Computed values

ZrPt6Al (P4/mmm, tetragonal) by PBEsol => unit cell volume (Z = 1) 122.1 Å³
Hf8Al2C3N3 (P3m1, trigonal) by PET-OMat-S (machine-learned potential) => unit cell volume (16 atoms) 227.6 Å³
SrPbZr3O8 (Cm, monoclinic) by HSE06 => unit-cell volume 405.9 Å³, number of formula units Z 2
TiAg (Pm-3m, cubic) by vdW-DF-cx => unit cell volume 33.88 Å³, number of atoms in the cell 2, volume per atom 16.94 Å³
wurtzite gallium arsenide by PET-OMat-S (machine-learned potential) => unit cell volume 95.25 Å³, number of atoms in the cell 4
Ta2VRh (Fm-3m) by revTPSS => unit cell volume (16 atoms) 245.6 Å³
TlI-type silver chloride by PBE => conventional cell volume (Z = 4) 171.2 Å³
BaTi2As2 (I4/mmm, tetragonal) by r2SCAN => unit cell volume 236.3 Å³, number of atoms in the cell 10